First-principles data

K2SiP2 (space group Ibam, No. 72) by r²SCAN → unit cell volume 543.4 Å³, number of formula units Z 4, volume per atom 27.17 Å³
In4TeSe2S (space group P3m1) by PBE+D3 → volume of the conventional unit cell 245.2 Å³, number of formula units Z 1, volume per atom 30.66 Å³
γ-tin nitride by GGA-PBEsol → cell volume (Z = 8) 739.3 Å³, volume per atom 13.20 Å³
SrTi(PO4)2 (space group C2/c) by r²SCAN+rVV10 → volume of the unit cell 613.0 Å³, number of atoms in the cell 48, volume per atom 12.77 Å³
ScZrV2Bi2 (space group I4mm, No. 107) by r²SCAN → volume of the unit cell 249.8 Å³, number of atoms in the cell 12, volume per atom 20.82 Å³
Sc2Ni4Cu2Ga5 (space group Pm-3, No. 200) by r²SCAN → volume of the unit cell (Z = 3) 533.9 Å³
NbSi5C6 (space group P3m1, No. 156) by GGA-PBEsol → cell volume V (12 atoms) 131.2 Å³
TiTaNi2Si4 (space group Pmm2, No. 25) by GGA-PBEsol → cell volume (Z = 1) 105.2 Å³
LaMnIn (space group Imma, No. 74) by r²SCAN → unit cell volume (12 atoms) 300.6 Å³
HgZn4SeS3Te (space group Pm) by PET-OMat-S+D3(BJ) (machine-learned potential) → unit-cell volume 453.2 Å³, number of formula units Z 2
VZr2Se2S4 (space group C2/m, No. 12) by r²SCAN+D3(BJ) → cell volume (18 atoms) 397.4 Å³
Lu3Zn4Si2 (space group P-62m, No. 189) by HSE → cell volume 163.7 Å³, number of formula units Z 1
SrPbN2 (space group I-42d, No. 122) by DFT-LDA → unit cell volume 279.5 Å³, number of atoms in the cell 16
Mg6PbO8 (space group Fm-3m) by PBEsol+D3(BJ) → unit-cell volume (Z = 4) 625.6 Å³, volume per atom 10.43 Å³
ThNi2Ge2 (space group I4/mmm, No. 139) by r²SCAN → volume of the conventional unit cell (Z = 2) 167.6 Å³
FeCoSi4 (space group Fd-3m, No. 227) by MACE-MPA-0 (machine-learned potential) → conventional cell volume 1248 Å³, number of formula units Z 16